First-principles data

- Cd4TeSe2S (I-42m): HSE06 + SOC intrinsic carrier density at 900 K 2.8e+15 per cm³
- CdAg$_{2}$GeTe$_{4}$ (I-4): r2SCAN + SOC (remark: The undoped crystal's own electrons and holes change the coefficient by 10 μV/K or more up to 10¹⁸ per cm³ at 300 K, up to 10¹⁹ at 600 K and up to 10²⁰ at 900 K, and the second set's often at heavier doping and lower temperature too. Those values, of which some even have their sign reversed, hang on the gap, and on giving electrons and holes the same relaxation time. r2SCAN usually makes a gap too narrow. HSE06 gives these bands a gap of 0.61 eV) intrinsic carrier density at 300 K 4e+16 per cm³, intrinsic carrier density at 600 K 1.5e+18 per cm³, intrinsic carrier density at 900 K 9e+18 per cm³